Simulation summary

ordered Mo₀.₅W₀.₅V₄ (P-1, no. 2) / HSE12s / cell volume 135.1 Å³ / number of atoms in the cell 10 / volume per atom 13.51 Å³
Ti3Co (Imm2) / SevenNet-0 (machine-learned potential) (remark: doubtful: it relaxed to a cell whose proportions differ from the given one's by over 8%) / cell volume V (8 atoms) 121.2 Å³ / volume per atom 15.15 Å³
VInO₄ (I4₁/a, no. 88) / vdW-DF3-opt1 / volume of the unit cell (Z = 4) 262.3 Å³ / volume per atom 10.93 Å³
Mg₂SeS (P4/mmm, no. 123) / PET-OMat-S (machine-learned potential) / volume of the unit cell 77.53 Å³ / number of formula units Z 1
Mg3Ir2Ga (Fd-3m) / DFT (r2SCAN) / volume of the conventional unit cell 1613 Å³ / number of formula units Z 16 / volume per atom 16.80 Å³
ZnHfSb (P4/nmm) / DFT (PBEsol) / conventional cell volume 122.8 Å³ / number of formula units Z 2 / volume per atom 20.47 Å³
In₃Al₂P₄Sb (R3m, no. 160) / DFT-LDA / unit cell volume (hexagonal axes) 731.2 Å³ / number of formula units Z 3
Ti₂CrSiC₄ (P3m1, no. 156) / DFT (PBEsol) / conventional cell volume (Z = 1) 92.83 Å³ / volume per atom 11.60 Å³